Simulation summary

monoclinic Fr3RaPt2PbSb3 (space group #6), (1 0 -1) surface plane | r2SCAN+rVV10 (remark: may be polar) | specific surface energy: 0.3 J/m^2
orthorhombic BaRh2In5 (space group #71), (0 1 0) surface plane, d_slab = 19.5 Å | LDA (remark: doubtful: it includes the strain energy of another functional's geometry) | specific surface energy: 1.1 J/m^2
trigonal MnTi6C3O6 (space group #162), (0001) surface plane | r²SCAN | specific surface energy: 0.8 J/m^2
monoclinic K2Ag2SnSe4 (space group #13), (1 0 -2) surface plane | r2SCAN+rVV10 | specific surface energy: 0.4 J/m^2